{"formula": "InGaZnO4", "sg": "R3m, rhombohedral", "xc": "PBEsol", "minimum optical phonon frequency ω_min at the Γ point (imaginary modes negative) [cm⁻¹]": 86.71}
{"formula": "NiCu2Sn2", "sg": "P-6m2", "case": "on the lattice of PdCu2Sn2", "xc": "HSE06", "minimum optical phonon frequency ω_min at the Γ point (imaginary modes negative) [cm⁻¹]": 66.76}
{"formula": "Pd4Ag3", "sg": "I4/mmm, tetragonal", "xc": "PET-OMat-S (machine-learned potential)", "minimum optical phonon frequency ω_min at the Γ point (imaginary modes negative) [cm⁻¹]": 50.04}
{"formula": "Fr2MoAgCl6", "sg": "Fm-3m", "case": "on the lattice of Fr2MoAgBr6", "xc": "PBEsol", "minimum optical phonon frequency ω_min at the Γ point (imaginary modes negative) [cm⁻¹]": -33.01}
{"formula": "BaCaBeSb2", "sg": "Cmc21", "xc": "PBEsol", "minimum optical phonon frequency ω_min at the Γ point (imaginary modes negative) [cm⁻¹]": 53.90}
{"formula": "Ga2Al2As2PSb", "sg": "P2", "xc": "SevenNet-l3i5 (machine-learned potential)", "minimum optical phonon frequency ω_min at the Γ point (imaginary modes negative) [cm⁻¹]": 80.04}
{"formula": "SrCa2Al4O9", "sg": "R32", "xc": "MACE-MPA-0+D3(BJ) (machine-learned potential)", "minimum optical phonon frequency ω_min at the Γ point (imaginary modes negative) [cm⁻¹]": -123.0}
{"formula": "SrPbTeO6", "sg": "P312, trigonal", "xc": "MACE-MPA-0+D3(BJ) (machine-learned potential)", "minimum optical phonon frequency ω_min at the Γ point (imaginary modes negative) [cm⁻¹]": 79.72}
{"formula": "Pb2HfSnO6", "sg": "Imm2, orthorhombic", "case": "at the lattice parameters of Pb2HfTiO6", "xc": "r2SCAN", "minimum optical phonon frequency ω_min at the Γ point (imaginary modes negative) [cm⁻¹]": -53.21, "orientationally averaged electronic relative permittivity ε_r,∞": 5.315, "orientationally averaged refractive index in the long-wavelength limit": 2.305}
{"formula": "KCaCoH6", "sg": "F-43m", "xc": "LDA", "minimum optical phonon frequency ω_min at the Γ point (imaginary modes negative) [cm⁻¹]": 158.4, "orientationally averaged electronic relative permittivity ε_r,∞": 4.053, "orientationally averaged refractive index in the long-wavelength limit": 2.013, "linear birefringence (e-ray index minus o-ray index)": 0.000}
{"formula": "Nb4Mo", "sg": "I4/m", "case": "+1% biaxial strain in the (001) plane, other dimensions held", "xc": "PET-OMAD-S (machine-learned potential)", "minimum optical phonon frequency ω_min at the Γ point (imaginary modes negative) [cm⁻¹]": 133.8}
{"formula": "K3H2F", "sg": "Immm, orthorhombic", "case": "under 1.5 GPa pressure", "xc": "SG4", "minimum optical phonon frequency ω_min at the Γ point (imaginary modes negative) [cm⁻¹]": 101.2, "orientationally averaged electronic relative permittivity ε_r,∞": 2.554, "orientationally averaged refractive index in the long-wavelength limit": 1.598}
{"formula": "rock salt ScS", "case": "+3.6% strain along [110], no Poisson relaxation", "xc": "HSEsol", "minimum optical phonon frequency ω_min at the Γ point (imaginary modes negative) [cm⁻¹]": 304.2}
{"formula": "AuSn2", "sg": "R-3m", "case": "+0.75% shear strain between [11-20] and [0001]", "xc": "SOGGA", "minimum optical phonon frequency ω_min at the Γ point (imaginary modes negative) [cm⁻¹]": 102.8}
{"formula": "NbV2Si", "sg": "Ama2, orthorhombic", "xc": "PET-OMat-S (machine-learned potential)", "minimum optical phonon frequency ω_min at the Γ point (imaginary modes negative) [cm⁻¹]": 104.2}
{"formula": "CaLaZn3In", "sg": "P3m1, trigonal", "case": "at the lattice parameters of BaLaZn3In", "xc": "r2SCAN", "minimum optical phonon frequency ω_min at the Γ point (imaginary modes negative) [cm⁻¹]": 47.65}
{"formula": "SrScIr4", "sg": "F-43m, cubic", "case": "at the lattice parameters of SrYIr4", "xc": "PET-OMat-S (machine-learned potential)", "minimum optical phonon frequency ω_min at the Γ point (imaginary modes negative) [cm⁻¹]": 39.32}
{"formula": "HfRuIrAl", "sg": "F-43m, cubic", "xc": "PET-OMAD-S (machine-learned potential)", "minimum optical phonon frequency ω_min at the Γ point (imaginary modes negative) [cm⁻¹]": 172.1}
{"formula": "Fe6SnGe", "sg": "P4/mmm, tetragonal", "case": "at the lattice parameters of Fe6AlGe", "xc": "r2SCAN", "minimum optical phonon frequency ω_min at the Γ point (imaginary modes negative) [cm⁻¹]": 148.5}
{"formula": "In3SbTe2", "sg": "Immm, orthorhombic", "case": "under 0.5 GPa pressure", "xc": "PBEsol", "minimum optical phonon frequency ω_min at the Γ point (imaginary modes negative) [cm⁻¹]": 42.54}
{"formula": "HfZrCo2As2", "sg": "P-4m2", "case": "on the lattice of HfZrIr2As2", "xc": "PBEsol+U", "minimum optical phonon frequency ω_min at the Γ point (imaginary modes negative) [cm⁻¹]": 94.45}
{"formula": "VNi", "sg": "P21/m, monoclinic", "case": "uniaxial strain ε = -0.8% along [010]", "xc": "SevenNet-l3i5 (machine-learned potential)", "minimum optical phonon frequency ω_min at the Γ point (imaginary modes negative) [cm⁻¹]": 102.0}
{"formula": "MgLaCu2P2", "sg": "P-3m1, trigonal", "xc": "HSEsol", "minimum optical phonon frequency ω_min at the Γ point (imaginary modes negative) [cm⁻¹]": 109.4}
{"formula": "1T-NbSe2", "case": "uniaxial strain ε = -0.75% along [1-100]", "xc": "optPBE-vdW", "minimum optical phonon frequency ω_min at the Γ point (imaginary modes negative) [cm⁻¹]": 142.8}